Simulation summary

crystal  space group  functional  volume of the conventional unit cell (hexagonal axes) [Å³]  number of atoms in the cell  volume per atom [Å³]
BaSrPtSi  R3m  hybrid DFT (HSE06)  422.2  12  35.18